Calculated properties

compound; symmetry; theory; result
Ge₇Si₃O₂₀; Cmmm, No. 65; HSE06; computed Eg 4.60 eV
Co₃Pt intermetallic; Pmmm, No. 47; r²SCAN; "PDOS(EF) of cobalt 3d orbitals per eV per atom of Co 0.75; PDOS(EF) of platinum 5d orbitals per eV per atom of Pt 0.31"
La₅Cu₂ intermetallic; C2/c, No. 15; r²SCAN; formation energy -0.07 eV per atom
C₇H₄O₂ClF; P1̄, No. 2; r2SCAN+rVV10; "electric field gradient Vzz at Cl 36.7 ×10²¹ V/m²; quadrupole asymmetry parameter for chlorine 0.23; Cl quadrupolar coupling constant CQ (absolute value) 72.5 MHz; highest nuclear quadrupole resonance frequency of chlorine 36.6 MHz; electric field gradient Vzz at F 27.2 ×10²¹ V/m²; quadrupole asymmetry parameter for fluorine 0.22"